Calculated properties

Co2Gd5O12 (space group P1, No. 1) was studied in r²SCAN+U, where its E_hull equals 28 meV atom⁻¹ and its crystal density equals 7.40 g/cc. Pu2BiRb3Se6 (space group C2/m, No. 12) was studied in r²SCAN+rVV10, where its E_hull equals 0.0 meV atom⁻¹, its cohesive energy equals 3.91 eV per atom and its crystal density equals 6.22 g/cc. Al5P3S3 (space group Pmm2, No. 25) was studied in r2SCAN, where its E_hull equals 11 meV atom⁻¹, its cohesive energy equals 4.32 eV per atom and its crystal density equals 2.29 g/cc. GaCrIrO6 (space group P42nm) was studied in r²SCAN+U, where its E_hull equals 20 meV atom⁻¹, its crystal density equals 7.49 g/cc and its formation energy per atom including spin-orbit coupling equals -1.658 eV per atom. Within r²SCAN+rVV10, CdTl3Li3Br8 (space group R-3m, No. 166) is found to have an E_hull of 44 meV atom⁻¹, a cohesive energy of 2.92 eV per atom, a crystal density of 5.40 g/cc and a formation energy per atom including spin-orbit coupling of -1.214 eV per atom. Within r2SCAN, PaLi2F6 (space group P-31m, No. 162) is found to have an E_hull of 0.0 meV atom⁻¹, a cohesive energy of 5.37 eV per atom, a crystal density of 5.45 g/cc and a formation energy per atom including spin-orbit coupling of -3.723 eV per atom. Within r2SCAN, MoBaTeO5F2 (space group P2_1/c, No. 14) is found to have an E_hull of 0.0 meV atom⁻¹, a cohesive energy of 5.02 eV per atom, a crystal density of 5.20 g/cc and a formation energy per atom including spin-orbit coupling of -2.427 eV per atom. Within r²SCAN+rVV10, C8H7F3O (space group P2_12_12_1, No. 19) is found to have an E_hull of 229 meV atom⁻¹, a cohesive energy of 4.92 eV per atom and a crystal density of 1.58 g/cc.